Compound, Space group, System, experiment, Method, Remark, Result
PdTe, F-43m, -, "PdTe (kotulskite, nickeline type, P63/mmc): density 9.18 g/cm³", r2SCAN meta-GGA, -, density 7.215 g/cm³; mean distance to the nearest neighbour 2.596 Å; lattice constant a 5.995 Å; shortest distance from Pd to another atom 2.596 Å
Mn2Cu4Ga9, P-3m1, -, -, r2SCAN meta-GGA, -, density 7.30 g/cm³; energy above competing phases 43 meV/atom; cohesive energy 3.27 eV/atom; states at Fermi level 0.26 per eV per atom
Ti5VC2, Pm, -, -, DFT (PBEsol), -, density 4.779 g/cm³; mean distance to the nearest neighbour 2.055 Å; lattice constant a 2.989 Å; lattice constant b 4.237 Å; lattice constant c 8.666 Å; β of the conventional cell 95.77 °
Ge9Te84S7 glass, -, -, -, r2SCAN+rVV10, a learned potential made the glass, density 5.42 g/cm³
65.8TiO2–20.8Ta2O5–13.4Al2O3 glass (mol%), -, -, -, r2SCAN+rVV10, a learned potential made the glass, density 5.32 g/cm³
BaCo(SO4)2, R-3, -, -, r2SCAN+U, -, density 4.23 g/cm³; energy above competing phases 12 meV/atom
ordered Hf0.5Zr0.5, Pmma, -, -, r2SCAN meta-GGA, -, density 9.77 g/cm³; energy above competing phases 32 meV/atom; cohesive energy 6.02 eV/atom; states at Fermi level 0.66 per eV per atom
Mg2GeO4, Fd-3m, -2% biaxial strain in the (001) plane, "unstrained Mg2GeO4 (spinel, Fd-3m): density 4.389 g/cm³ (single crystal, 298 K)", r2SCAN meta-GGA, -, density 4.494 g/cm³; mean distance to the nearest neighbour 1.846 Å; shortest distance from Ge to its first shell of neighbours 1.772 Å; longest distance from Ge to its first shell of neighbours 1.772 Å; strain normal to the (001) plane 1.613 %
BiTeS2, C2, -, -, rVV10, -, density 5.443 g/cm³; mean distance to the nearest neighbour 2.650 Å; lattice constant a 17.59 Å; lattice constant b 4.295 Å; lattice constant c 7.021 Å; β of the conventional cell 112.8 °
77.3TiO2–22.7La2O3 glass (mol%), -, -, -, r2SCAN+rVV10, a learned potential made the glass, density 4.98 g/cm³
amorphous Mg57W30Ta13, -, -, -, r2SCAN meta-GGA, a learned potential made the glass, density 7.736 g/cm³; mean coordination 12.315; mean bond length 3.017 Å; formation energy 0.333 eV/atom
27.6Al2O3–50.7SiO2–21.6La2O3 glass (mol%), -, -, -, r2SCAN+rVV10, a learned potential made the glass, density 4.062 g/cm³; Young's modulus 89.204 GPa; mean coordination of the cations 5.083; mean bond length 2.050 Å; formation energy -3.325 eV/atom
46.2ZnO–38.2SiO2–15.6B2O3 glass (mol%), -, -, -, r2SCAN+rVV10, a learned potential made the glass, density 3.296 g/cm³; Young's modulus 61.936 GPa; mean coordination of the cations 3.841; mean bond length 1.729 Å; formation energy -2.374 eV/atom
CuNi7Sn8, P-3m1, -, -, r2SCAN meta-GGA, -, density 8.607 g/cm³; mean distance to the nearest neighbour 2.555 Å; lattice constant a 7.936 Å; lattice constant c 5.038 Å; mean distance from the Cu site to its 8 nearest neighbours 2.626 Å
Ca3Nb2O8, R-3m, -, Ca3Nb2O8 (phase not stated): density 4.23 g/cm³, HSE06 hybrid DFT, -, density 3.824 g/cm³; mean distance to the nearest neighbour 1.937 Å; lattice constant a 5.921 Å; lattice constant c 18.62 Å; mean distance from the Ca site to its first shell of neighbours 2.367 Å
SrAu2GeS2Se2, C2, -, -, r2SCAN meta-GGA, -, density 6.145 g/cm³; mean distance to the nearest neighbour 2.397 Å; lattice constant a 10.93 Å; lattice constant b 6.511 Å; lattice constant c 7.655 Å; mean distance from the Au site to its 5 nearest neighbours 2.864 Å
PtO, P63mc, -, "PtO (tetragonal, P42/mmc): density 14.1 g/cm³ (298 K)", r2SCAN meta-GGA, -, density 14.36 g/cm³; mean distance to the nearest neighbour 1.898 Å; lattice constant a 2.823 Å; lattice constant c 7.073 Å; shortest distance from Pt to another atom 1.898 Å
V3Co, Fm-3m, -, -, r2SCAN meta-GGA, -, density 7.09 g/cm³; cohesive energy 4.75 eV/atom; states at Fermi level 0.73 per eV per atom
Zr8Mo15O60(SeO4), Cm, -, -, rev-vdW-DF2, -, density 3.89 g/cm³; energy above competing phases 18 meV/atom
MoFe3Au3ZnSn, P4mm, -, -, r2SCAN meta-GGA, -, density 12.05 g/cm³; energy above competing phases 100 meV/atom; cohesive energy 3.84 eV/atom; states at Fermi level 0.48 per eV per atom
Ti53N25Cu17Zr5 glass, -, -, -, r2SCAN meta-GGA, a learned potential made the glass, density 5.550 g/cm³; mean coordination 10.824; mean bond length 2.657 Å; formation energy -0.852 eV/atom
Zr15VSi16, Cm, -, -, r2SCAN meta-GGA, -, density 5.57 g/cm³; energy above competing phases 36 meV/atom; cohesive energy 6.07 eV/atom; states at Fermi level 0.28 per eV per atom
ScHfPt6, Fm-3m, -, -, r2SCAN meta-GGA, -, density 18.23 g/cm³; energy above competing phases -5 meV/atom; cohesive energy 6.71 eV/atom; states at Fermi level 0.41 per eV per atom
ordered BeSiAs1.5P0.5, C2, -, -, r2SCAN+rVV10, -, density 3.76 g/cm³; energy above competing phases 3 meV/atom; cohesive energy 4.10 eV/atom
ScZnCH, R-3m, -, -, r2SCAN meta-GGA, -, density 4.72 g/cm³; energy above competing phases 159 meV/atom; cohesive energy 4.18 eV/atom; states at Fermi level 0.08 per eV per atom
Ti2Ta3V3O16, P-1, -, -, r2SCAN meta-GGA, -, density 6.66 g/cm³; energy above competing phases 9 meV/atom; cohesive energy 6.87 eV/atom
LuNiC2, Amm2, -, -, r2SCAN meta-GGA, -, density 9.37 g/cm³; energy above competing phases -43 meV/atom; cohesive energy 6.47 eV/atom; states at Fermi level 0.22 per eV per atom
La2MgPd3Sb4, P-4m2, -, -, r2SCAN meta-GGA, -, density 7.76 g/cm³
ordered Ta0.25Nb0.75C, Cmmm, -, -, DFT (PBEsol), -, density 9.58 g/cm³; energy above competing phases 13 meV/atom; states at Fermi level 0.34 per eV per atom
As30Ga5Te65 glass, -, -, -, r2SCAN+rVV10, a learned potential made the glass, density 5.455 g/cm³; Young's modulus 19.158 GPa; mean coordination 2.533; mean bond length 2.681 Å; formation energy 0.065 eV/atom
Bi3WO7, C2, -, -, r2SCAN+U, -, density 9.38 g/cm³; energy above competing phases 80 meV/atom
GeTa2O7, P21/c, -, -, r2SCAN+rVV10, -, density 8.23 g/cm³; energy above competing phases 91 meV/atom; cohesive energy 6.74 eV/atom